Compound & Symmetry & Functional & Atomic volume [Å3/atom] \\
\hline
Sb2Te2S & R-3m & r2SCAN+rVV10 & 30 \\